{"formula": "monoclinic Ba₃Ta₂Se₈", "sg": "P2", "xc": "r2SCAN+rVV10", "unit cell volume (39 atoms) [Å³]": 1101}
{"formula": "orthorhombic Ag₂Ta₃TeS₆", "sg": "Amm2", "xc": "r2SCAN", "unit cell volume (24 atoms) [Å³]": 470.9}
{"formula": "orthorhombic TaSnS₄", "sg": "Cmmm", "xc": "PBEsol", "unit cell volume (12 atoms) [Å³]": 261.0, "volume per atom [Å³]": 21.75}
{"formula": "LiBaInAs2", "sg": "I-4m2", "xc": "HSE06", "unit cell volume (10 atoms) [Å³]": 251.0, "volume per atom [Å³]": 25.10}
{"formula": "LaCuOS", "sg": "P4/nmm", "xc": "PET-OMAD-S (machine-learned potential)", "unit cell volume (8 atoms) [Å³]": 130.6}
{"formula": "trigonal CsMo₃O₈", "sg": "P3̄m1", "xc": "HSE06", "unit cell volume [Å³]": 241.8, "number of atoms in the cell": 12, "volume per atom [Å³]": 20.15}
{"formula": "trigonal Ti₃NbAl₂N₂", "sg": "P3m1", "xc": "r2SCAN", "unit cell volume [Å³]": 106.6, "number of formula units Z": 1}
{"formula": "monoclinic Mg₂CdZnSe₄", "sg": "Pm", "xc": "r2SCAN+D3(BJ)", "unit cell volume [Å³]": 204.6, "number of formula units Z": 1, "volume per atom [Å³]": 25.57}
{"formula": "CoNiSi4", "sg": "R-3m", "xc": "r2SCAN", "unit cell volume (hexagonal axes, 36 atoms) [Å³]": 455.3}
{"formula": "tetragonal Sr₂ThS₄", "sg": "I4̄2d", "xc": "r2SCAN+rVV10", "unit cell volume [Å³]": 667.5, "number of atoms in the cell": 28}
{"formula": "tetragonal Ba₁₆YZr₇O₃₂", "sg": "P4/mmm", "xc": "r2SCAN", "unit cell volume (56 atoms) [Å³]": 959.3}
{"formula": "hexagonal lithium zinc antimonide", "xc": "PET-MAD-S 1.6+D3(BJ) (machine-learned potential)", "unit cell volume [Å³]": 117.4, "number of formula units Z": 2, "volume per atom [Å³]": 19.57}
{"formula": "monoclinic CaGaAlSe₂S₂", "sg": "P2₁", "xc": "r2SCAN+rVV10", "unit cell volume (Z = 2) [Å³]": 338.6}
{"formula": "tetragonal KSr₂Ca₃", "sg": "P4/mmm", "xc": "PBEsol+D3(BJ)", "unit cell volume [Å³]": 271.6, "number of atoms in the cell": 6, "volume per atom [Å³]": 45.27}
{"formula": "ilmenite-type sodium manganese trichloride", "xc": "HSE06", "unit cell volume (hexagonal axes) [Å³]": 713.1, "number of atoms in the cell": 30, "volume per atom [Å³]": 23.77}
{"formula": "tetragonal BaMg₂RhH₈", "sg": "P4₂/mmc", "xc": "r2SCAN", "unit cell volume (Z = 2) [Å³]": 263.3, "volume per atom [Å³]": 10.97}
{"formula": "triclinic Ba₇Sr₈YO₂(O₂)₁₅", "sg": "P1", "xc": "r2SCAN", "unit cell volume [Å³]": 748.3, "number of formula units Z": 1, "volume per atom [Å³]": 15.59}
{"formula": "hcp cadmium", "xc": "RPBE", "unit cell volume (2 atoms) [Å³]": 48.67, "volume per atom [Å³]": 24.34}
{"formula": "chalcopyrite zinc silicon nitride", "xc": "r2SCAN", "unit cell volume (16 atoms) [Å³]": 163.7}
{"formula": "hexagonal InGaAlAs₃", "sg": "P6₃mc", "xc": "PBEsol", "unit cell volume (12 atoms) [Å³]": 293.8, "volume per atom [Å³]": 24.48}
{"formula": "monoclinic CoPd₂IrGe₈", "sg": "C2", "xc": "PBEsol", "unit cell volume [Å³]": 385.4, "number of formula units Z": 2}
{"formula": "monoclinic CoPdSn₂Te₂", "sg": "P2₁/c", "xc": "LDA", "unit cell volume [Å³]": 502.6, "number of atoms in the cell": 24, "volume per atom [Å³]": 20.94}
{"formula": "LaCu5", "sg": "F-43m", "xc": "r2SCAN+SOC", "unit cell volume (Z = 4) [Å³]": 364.2, "volume per atom [Å³]": 15.18}
{"formula": "hexagonal KBaAs", "sg": "P6₃/mmc", "xc": "r2SCAN+rVV10", "unit cell volume (Z = 2) [Å³]": 199.6}
{"formula": "rhombohedral Rb₂K₂CdP₂", "sg": "R3̄m", "xc": "PBEsol", "unit cell volume (hexagonal axes) [Å³]": 779.1, "number of atoms in the cell": 21}
{"formula": "CdZn3STe3", "sg": "Amm2", "xc": "HISS", "unit cell volume [Å³]": 440.8, "number of atoms in the cell": 16, "volume per atom [Å³]": 27.55}
{"formula": "rock salt aluminum arsenide", "xc": "PBE", "unit cell volume (8 atoms) [Å³]": 149.1}
{"formula": "trigonal Rb₂KNb₃O₉", "sg": "P3m1", "xc": "HSE06", "unit cell volume [Å³]": 201.7, "number of formula units Z": 1}
{"formula": "trigonal Cd₂SSe", "sg": "P3m1", "xc": "LDA", "unit cell volume [Å³]": 102.9, "number of atoms in the cell": 4}
{"formula": "monoclinic In₄Ga₂SbAs₅", "sg": "C2", "xc": "PBEsol", "unit cell volume [Å³]": 655.8, "number of atoms in the cell": 24, "volume per atom [Å³]": 27.33}
{"formula": "cubic In₆Mn₂PtO₈", "sg": "Fm3̄m", "xc": "PBE+U", "unit cell volume (Z = 4) [Å³]": 1100, "volume per atom [Å³]": 16.17}
{"formula": "Fe5PtPd4", "sg": "Cmmm", "xc": "PBEsol", "unit cell volume [Å³]": 264.4, "number of formula units Z": 2}